Simulation summary

We ran r2SCANh on AgPS in I$\bar{4}$ and found that its net magnetic moment μ is 0.00 Bohr magnetons per atom.
We ran DFT (PBE) on NbTb$_3$O$_7$ in Amm2 (remark: 4f moments left out) and found that its net magnetic moment μ is 0.00 Bohr magnetons per atom.
We ran r2SCAN+rVV10 on NbAu$_3$Se$_4$ in P$\bar{4}$3m and found that its net magnetic moment μ is 0.00 Bohr magnetons per atom.
We ran r2SCAN+rVV10 on Al$_2$AgLiS$_4$ in P2$_1$ and found that its net magnetic moment μ is 0.00 Bohr magnetons per atom.
We ran DFT (r2SCAN) on Mo$_2$Cu$_3$O$_9$ in P$\bar{1}$ (remark: the magnetic order is undecided) and found that its net magnetic moment μ is 0.07 Bohr magnetons per atom.
When MoRbO$_2$N in Cm is calculated with DFT (r2SCAN), the net magnetic moment μ is 0.00 Bohr magnetons per atom.
We ran DFT (r2SCAN) on FeMg$_3$Si$_2$O$_8$ in Pmc2$_1$ (+2.25% axial strain along [010] at fixed cross-section) and found that its net magnetic moment μ is 0.29 Bohr magnetons per atom.
We ran DFT (r2SCAN) on YbZn26OS26 in P1 and found that its net magnetic moment μ is 0.00 Bohr magnetons per atom.
When Ca3Lu2Hf3O12 in Ia-3d is calculated with DFT (r2SCAN), the net magnetic moment μ is 0.00 Bohr magnetons per atom.
We ran DFT (r2SCAN) on Al$_3$Au$_2$PdHf$_3$ in I$\bar{4}$m2 and found that its net magnetic moment μ is 0.00 Bohr magnetons per atom.
When OsScP in Pnma is calculated with DFT (r2SCAN), the net magnetic moment μ is 0.00 Bohr magnetons per atom.
We ran DFT (r2SCAN) on Zn$_2$K$_6$O$_5$ in C2/m and found that its net magnetic moment μ is 0.00 Bohr magnetons per atom.
We ran DFT (r2SCAN) on Pd$_7$Mn in Fm$\bar{3}$m and found that its net magnetic moment μ is 0.80 Bohr magnetons per atom.
We ran DFT (r2SCAN) on Ga$_2$GeO$_5$ in C2/c and found that its net magnetic moment μ is 0.00 Bohr magnetons per atom.
When Tl$_7$Rb$_3$S$_5$ in P1 is calculated with DFT (PBEsol), the net magnetic moment μ is 0.00 Bohr magnetons per atom.
When LuCo4Ge7 in P-43m is calculated with DFT (r2SCAN), the net magnetic moment μ is 0.00 Bohr magnetons per atom.
We ran r2SCAN+rVV10 on SrNa$_2$Se$_2$ in P$\bar{3}$m1 and found that its net magnetic moment μ is 0.00 Bohr magnetons per atom.
We ran DFT (PBE) on KLa2VO5 in I4/mcm and found that its net magnetic moment μ is 0.00 Bohr magnetons per atom.
We ran DFT (r2SCAN) on Be$_3$Fe$_2$Hf in P6/mmm and found that its net magnetic moment μ is 0.00 Bohr magnetons per atom.
We ran DFT (PBEsol) on TiV5As2 in P-4m2 and found that its net magnetic moment μ is 0.00 Bohr magnetons per atom.
We ran DFT (r2SCAN) on Ti$_3$Sr$_4$GeO$_{12}$ in Im$\bar{3}$m and found that its net magnetic moment μ is 0.00 Bohr magnetons per atom.
We ran DFT (r2SCAN) on Zr3Mo2Al3B in P-62m and found that its net magnetic moment μ is 0.00 Bohr magnetons per atom.
When SnHg$_2$F$_4$ in I4/m is calculated with r2SCAN+rVV10, the net magnetic moment μ is 0.00 Bohr magnetons per atom.
We ran hybrid DFT (HSE06) on sodium manganese dioxide (NaMnO$_2$) in Pmmn and found that its net magnetic moment μ is 0.00 Bohr magnetons per atom.
We ran DFT (PBE) on CsNi3S4 in P6/mmm and found that its net magnetic moment μ is 0.12 Bohr magnetons per atom.
We ran DFT (PBE) on WHf$_2$O$_7$ in P$\bar{1}$ and found that its net magnetic moment μ is 0.00 Bohr magnetons per atom.
When γ-SnF2 in P41212 is calculated with optB86b-vdW, the net magnetic moment μ is 0.00 Bohr magnetons per atom.
When TiOsP in P-62m is calculated with DFT (PBE), the net magnetic moment μ is 0.00 Bohr magnetons per atom.
We ran DFT (PBE) on rucklidgeite (Bi$_2$PbTe$_4$) and found that its net magnetic moment μ is 0.00 Bohr magnetons per atom.
When CdFeC$_2$O$_6$ in P$\bar{1}$ is calculated with r2SCAN+U, the net magnetic moment μ is 0.00 Bohr magnetons per atom.
When YAgTe$_2$ in R3m is calculated with r2SCAN+D3, the net magnetic moment μ is 0.00 Bohr magnetons per atom.
When LiPbSb in P4/nmm is calculated with DFT (r2SCAN), the net magnetic moment μ is 0.00 Bohr magnetons per atom.